Calculated properties

| compound | symmetry | method | remark | result |
|---|---|---|---|---|
| monoclinic vanadium platinum telluride VPtTe₄ | P2/m | PBE+D3(BJ) | other calculations of this phase find no net moment | net magnetic moment 1.6 μB per formula unit |
| triclinic Ag₁₆Ge₇RuO₂₄ | P1 | r²SCAN | - | net moment per formula unit 0.00 μB |
| orthorhombic titanium vanadium niobium oxide TiV₂NbO₈ | C222 | r²SCAN | another spin order may be lower | magnetic moment 3.0 μB/formula unit |
| triclinic rubidium indium titanium iodide Rb₂InTiI₆ | P-1 | r2SCAN+U+rVV10 | - | M_tot 0.00 μB per formula unit |
| tetragonal sodium iridium silicide NaIr₄Si₄ | P4/mmm | r²SCAN | - | total magnetic moment 0.00 μB/formula unit |
| monoclinic LiAgCaZrF₈ | C2 | HSE06 | - | net magnetic moment 0.00 μB per formula unit |
| antifluorite Li₂S | - | r²SCAN | - | total magnetic moment per formula unit 0.00 μB |
| BaCu2O2F2 | I41 | r²SCAN | - | magnetic moment per formula unit 0.00 μB |
| tetragonal chromium cobalt palladium nitride CrCo₂PdN | P4/mmm | LDA | another spin order may be lower | magnetic moment 2.55 μB/formula unit |
| rhombohedral CsMnBrCl₃ | R3 | r2SCAN+U+rVV10 | - | net moment 4.00 μB/formula unit |
| Sr3La3CoPd5As6 | P31m | r²SCAN | the magnetic order is undecided | total spin moment per formula unit 1.93 μB |
| orthorhombic Pb₂SbVO₆ | Amm2 | SCAN | another spin order may be lower | net moment 1.67 μB/formula unit |
| Ta2SiB3 | Cmcm | r²SCAN | - | total magnetic moment 0.00 μB per formula unit |
| orthorhombic manganese rhodium boride MnRhB | Pnma | r²SCAN | - | total spin moment 0.00 μB per formula unit |
| orthorhombic lanthanum gallium germanide La₂GaGe₂ | Cmcm | r²SCAN | - | magnetic moment per formula unit 0.56 μB |
| PbSc2Se4 | R-3m | vdW-DF3-opt2 | - | net moment 0.00 μB/formula unit |